Q: What does vdW-DF3-opt2 give for Al2Ag2La (#139) (uniaxially strained by +3% along [110])?
A: The min. optical phonon freq. at Γ (imag. as negative) is 45.29 cm-1.

Task: estimate the PBEsol result for AlPdRh2 (#139).
Answer: min. optical phonon freq. at Γ (imag. as negative) 130.2 cm-1, ab-plane electron-phonon resistivity at room temperature 37.24 μΩ-cm, phonon-limited resistivity along the c axis at room temperature 53.05 μΩ-cm, EPC constant λ 0.802 and electron mean free path at room temperature 2.678 nm

Q: What does r2SCAN give for TiCa4N4 (#2)?
A: The min. optical phonon freq. at Γ (imag. as negative) is 87.06 cm-1.

Q: What does PBEsol give for HfTa2Si6 (#21)?
A: The min. optical phonon freq. at Γ (imag. as negative) is 91.50 cm-1, the EPC constant λ is 0.245 and the electron mean free path at room temperature is 17.16 nm.

Task: estimate the rVV10 result for Sn2In2Te5 (P-3m1).
Answer: min. optical phonon freq. at Γ (imag. as negative) -25.08 cm-1

Q: What does PET-OMAD-S (machine-learned potential) give for chalcopyrite-type BeSiP2?
A: The min. optical phonon freq. at Γ (imag. as negative) is 173.5 cm-1, the κ_l,avg (300 K) is 144.5 W m⁻¹ K⁻¹, the lattice thermal conductivity perpendicular to the c axis at room temperature is 144.6 W m⁻¹ K⁻¹, the κ_L along the c axis at room temperature is 144.3 W m⁻¹ K⁻¹ and the directionally averaged lattice thermal conductivity at room temperature without isotope scattering is 146.4 W m⁻¹ K⁻¹.

Q: What does WC give for Bi2CN2O2 (#164)?
A: The min. optical phonon freq. at Γ (imag. as negative) is 63.36 cm-1.

Q: What does PET-OMat-S (machine-learned potential) give for Al3VZr2 (#166) (uniaxially strained by +2.4% along [0001])?
A: The min. optical phonon freq. at Γ (imag. as negative) is 113.5 cm-1.

Task: estimate the r2SCAN result for WPd3Se5 (#146).
Answer: min. optical phonon freq. at Γ (imag. as negative) 32.94 cm-1

Task: estimate the HSE06 result for Ir2CaSiGe (#107) (biaxial ε_∥ = +2%, (100) plane).
Answer: min. optical phonon freq. at Γ (imag. as negative) 121.8 cm-1

Task: estimate the r2SCAN result for Cd5OS4 (#119).
Answer: min. optical phonon freq. at Γ (imag. as negative) 38.04 cm-1, κ_l,avg (300 K) 6.451 W m⁻¹ K⁻¹, lattice thermal conductivity perpendicular to the c axis at room temperature 7.352 W m⁻¹ K⁻¹ and directionally averaged lattice thermal conductivity at room temperature without isotope scattering 6.654 W m⁻¹ K⁻¹

Task: estimate the SG4 result for PbBaSe2 (#194).
Answer: min. optical phonon freq. at Γ (imag. as negative) 32.03 cm-1

Task: estimate the PBEsol result for H4PbNCl3 (#146) (shear strain of +3.38% between the [1-100] and [0001] directions).
Answer: min. optical phonon freq. at Γ (imag. as negative) 57.85 cm-1, average high-frequency dielectric constant 3.639 and directionally averaged long-wavelength refractive index 1.908

Q: What does MACE-MPA-0 (machine-learned potential) give for Ga3Sr3Ge2SbO14 (#150)?
A: The min. optical phonon freq. at Γ (imag. as negative) is 46.96 cm-1.

Q: What does PBEsol give for Nb4Ni4SiGe3 (I4mm) (+1.5% uniaxial strain along [110], other dimensions held)?
A: The min. optical phonon freq. at Γ (imag. as negative) is 107.2 cm-1.

Q: What does r2SCAN give for ordered In0.6Al0.4P (#119) (biaxial ε_∥ = -2%, (001) plane)?
A: The min. optical phonon freq. at Γ (imag. as negative) is 56.97 cm-1, the average high-frequency dielectric constant is 8.543 and the directionally averaged long-wavelength refractive index is 2.923.